{"compound": "NbCo2SbS2", "space_group": "Pmn21", "method": "PBEsol", "conventional cell volume (12 atoms) [Å³]": 190.7}
{"compound": "La2W4SiGe3C2", "space_group": "I4mm", "method": "HSE06", "conventional cell volume [Å³]": 399.7, "number of formula units Z": 2, "volume per atom [Å³]": 16.65}